DFT results

PBEsol+D3 gives the magnesium indium oxide Mg3In2O6 (R3m, No. 160) a conventional cell volume (hexagonal axes, Z = 3) of 425.9 Å³.

r²SCAN predicts that YAg6Al6 (Immm) has a unit cell volume of 450.3 Å³ and a number of atoms in the cell of 26.

GGA-PBEsol gives the copper aluminum boride CuAl2B2 (P4/mbm, No. 127) a unit cell volume (Z = 2) of 101.6 Å³.

LDA gives TiTaMo2 intermetallic (F-43m, No. 216) a unit cell volume (Z = 4) of 247.2 Å³.

GGA-PBEsol gives orthorhombic BaCl2 (Pnma) a unit cell volume of 340.6 Å³, a number of atoms in the cell of 12 and a volume per atom of 28.38 Å³.

SevenNet-0+D3(BJ) (machine-learned potential) gives Br2Cl2MgNa2 (Cmmm, No. 65) a cell volume (14 atoms) of 346.6 Å³ and a volume per atom of 24.76 Å³.

HSE gives PbLaAuSeTe2 (Cmcm) a unit cell volume of 712.7 Å³, a number of formula units Z of 4 and a volume per atom of 29.70 Å³.

GGA-PBEsol gives BrClCuLi (P3m1, No. 156) a volume of the unit cell of 83.49 Å³, a number of atoms in the cell of 4 and a volume per atom of 20.87 Å³.

GGA-PBE predicts that the titanium cobalt antimonide Ti10Co3Sb3 (P-62m, No. 189) has a unit-cell volume (16 atoms) of 264.8 Å³ and a volume per atom of 16.55 Å³.

PET-MAD-S 1.6 (machine-learned potential) gives Tl2SiS3 (C2/m) a unit cell volume of 652.7 Å³ and a number of atoms in the cell of 24.

HSE predicts that La4Bi2O9 (P1) has a unit-cell volume of 298.5 Å³, a number of atoms in the cell of 15 and a volume per atom of 19.90 Å³.

SOGGA predicts that CdAg3 intermetallic (Pnma, No. 62) has a volume of the conventional unit cell of 273.7 Å³ and a number of formula units Z of 4.

r²SCAN predicts that Ca3MgCo2Ni6 (R3m) has a unit cell volume (hexagonal axes, Z = 3) of 531.4 Å³ and a volume per atom of 14.76 Å³.

GGA-PBE gives ordered Mg0.25Zn0.75O (Cm, No. 8) a cell volume V of 197.5 Å³ and a number of atoms in the cell of 16.

rev-vdW-DF2 gives the magnesium beryllium bromide MgBe2Br6 (C2/m, No. 12) a unit cell volume (Z = 2) of 442.8 Å³ and a volume per atom of 24.60 Å³.

r²SCAN gives Dy2Sn2O7 (Fd-3m) a unit cell volume (88 atoms) of 1122 Å³.

r²SCAN gives the yttrium platinum silicide Y3Pt2Si3 (Cmcm, No. 63) a volume of the unit cell (32 atoms) of 626.6 Å³.

GGA-PBEsol predicts that ordered CdS0.5Se0.5 (R3m, No. 160) has a conventional cell volume (hexagonal axes, 12 atoms) of 317.7 Å³.

r²SCAN predicts that the cerium iridium phosphide CeIr2P2 (P4/nmm, No. 129) has a volume of the conventional unit cell of 165.3 Å³ and a number of formula units Z of 2.

GGA-PBEsol gives the hafnium tungsten nitride HfW2N2 (Immm, No. 71) a unit cell volume of 117.7 Å³, a number of atoms in the cell of 10 and a volume per atom of 11.77 Å³.

GGA-PBEsol gives Ni3Zn (Pm-3m) a unit-cell volume (Z = 1) of 43.71 Å³.

PET-MAD-S 1.6 (machine-learned potential) predicts that the magnesium zirconium oxide Mg2ZrO4 (Pbam, No. 55) has a unit cell volume of 160.3 Å³, a number of formula units Z of 2 and a volume per atom of 11.45 Å³.

GGA-PBEsol gives AsBaFe2P (I4mm, No. 107) a unit cell volume (Z = 2) of 180.1 Å³.

r²SCAN gives IrPTe (P213) a unit-cell volume of 223.0 Å³, a number of formula units Z of 4 and a volume per atom of 18.58 Å³.

HSE06+D3(BJ) gives AsF4O4P3 (P1, No. 1) (remark: doubtful: it relaxed to a cell whose proportions differ from the given one's by over 8%) a unit cell volume (12 atoms) of 193.6 Å³.

GGA-PBEsol gives Al3HfNiPt2Zr2 (Amm2, No. 38) a cell volume (18 atoms) of 301.2 Å³.

PET-MAD-S 1.6+D3(BJ) (machine-learned potential) gives the cesium rubidium potassium phosphide CsRbKP (F-43m, No. 216) a unit-cell volume of 548.4 Å³, a number of formula units Z of 4 and a volume per atom of 34.27 Å³.

PBE+D3(BJ) gives tin(II) oxide (Pmn21, No. 31) a unit cell volume of 74.13 Å³ and a number of formula units Z of 2.

r2SCAN+rVV10 gives the silver mercury iron telluride AgHg2FeTe4 (I-42m, No. 121) a volume of the conventional unit cell of 509.0 Å³ and a number of atoms in the cell of 16.

SG4 gives Li6Zn5Sn intermetallic (Immm, No. 71) a cell volume (24 atoms) of 356.7 Å³ and a volume per atom of 14.86 Å³.

MACE-MPA-0 (machine-learned potential) predicts that the molybdenum niobium nitride MoNbN2 (P3m1, No. 156) has a unit cell volume (4 atoms) of 50.16 Å³.

HSE predicts that HfMn2O6 (P-31m) (remark: not the ground state) has a cell volume V (9 atoms) of 91.67 Å³.